First-principles data

[DFT (r2SCAN)] AlCr₂Mo in Fm3̄m, cubic (remark: doubtful; another spin order may be lower): total magnetic moment = 3.01 μB per formula unit
[DFT (r2SCAN)] La2Mo2O9 in P1: total magnetic moment = 0.00 μB/formula unit
[r2SCAN+rVV10] ThY₃As₄ in Cmmm, orthorhombic: total magnetic moment = 0.00 μB per formula unit
[DFT (r2SCAN)] V6Cr2Al in C2/m: magnetic moment = 0.00 μB per formula unit
[DFT (PBEsol)] Pt₆FeMn in P4/mmm, tetragonal: magnetic moment per formula unit = 8.79 μB
[hybrid DFT (HSE06)] Y₄Si₃ in I4̄3d, cubic: magnetic moment per formula unit = 0.00 μB
[DFT (r2SCAN)] Ga₂Co₂Mn₄C in I4/mmm, tetragonal: total spin moment = 14.75 μB/formula unit
[hybrid DFT (HSE06)] CrSrF₄ in I4/mcm, tetragonal: net magnetic moment per f.u. = 4.00 μ_B
[DFT (r2SCAN)] Zr₂SbN₂ in P6₃/mmc, hexagonal: magnetic moment per formula unit = 0.00 μB
[hybrid DFT (HSE06)] MnAgAs₂O₇ in C2, monoclinic: magnetic moment per formula unit = 0.00 μB
[vdW-DF-C09] NiCo₃Rh₈Mo₄ in Cm, monoclinic (remark: doubtful: the run may have ended in a false, metastable or unconverged electronic or spin state; another spin order may be lower): magnetic moment per formula unit = 0.51 μB
[r2SCAN+rVV10] NiSi2S5 in Pnma: total moment μ_tot = 0.00 μB per formula unit
[r2SCAN+U+rVV10] CrZr2O6 in P-1: total spin moment = 2.00 μB per formula unit
[TM] CuCo₈ in I4/mmm, tetragonal: net magnetic moment per f.u. = 13.48 μ_B
[DFT (PBEsol)] Ni₃Pt₆CoFe₂ in C2/m, monoclinic (remark: another spin order may be lower): magnetic moment = 12.71 μB per formula unit
[PBE+U] CoFe₂Rb₃F₉ in P4/mmm, tetragonal (remark: another spin order may be lower): magnetic moment = 5.00 μB/formula unit
[hybrid DFT (HSE06)] NiMoF6 in R-3: magnetic moment = 0.00 μB per formula unit
[r2SCAN+U] MgCuBi₂Ba₂F₁₄ in C2/c, monoclinic: net moment = 1.0 μB/formula unit
[DFT (r2SCAN)] W4Si3 in P6/mmm: total moment μ_tot = 0.00 μB per formula unit
[DFT (r2SCAN)] U4BeSi3 in I4/mcm: total magnetic moment per formula unit = 0.00 μB
[HISS] Li3CeBi2 in P-3m1 (remark: other calculations of this phase find no net moment): magnetic moment = 1.00 μB per formula unit
[DFT (r2SCAN)] V3O4 in I-43m: magnetic moment per formula unit = 0.00 μB
[DFT (r2SCAN)] GaMnGe in P4/nmm, tetragonal: total magnetic moment per formula unit = 0.00 μB
[DFT (r2SCAN)] ZnNi₃Ho₄ in Pmm2, orthorhombic (remark: 4f moments left out): total magnetic moment = 0.00 μB/formula unit
[DFT (r2SCAN)] orthorhombic YFeO3 in Pnma (remark: other calculations of this phase find no net moment): net moment = 4.58 μB/formula unit
[r2SCAN+rVV10] Li2CdSnTe4 in Pmn21: magnetic moment per formula unit = 0.00 μB
[hybrid DFT (HSE06)] Cu₂USi₂ in P4/nmm, tetragonal (remark: another spin order may be lower): total magnetic moment = 2.19 μB per formula unit
[r2SCAN+rVV10] PbCN₂ in R3, rhombohedral: net magnetic moment per f.u. = 0.00 μ_B
[DFT (r2SCAN)] Zr₃AlN₂ in P6₃/mmc, hexagonal: total spin moment = 0.00 μB per formula unit
[MS-B86bl] Ga₂NiFe₄ in R3̄m, rhombohedral (remark: other calculations of this phase find no net moment): total spin moment = 9.06 μB/formula unit
[r2SCAN+U+rVV10] V₂CuNa₂F₁₄ in P1̄, triclinic: total spin moment = 0.00 μB/formula unit
[DFT (r2SCAN)] Bi₄Ni₃KAs in P6/mmm, hexagonal: magnetic moment = 0.31 μB per formula unit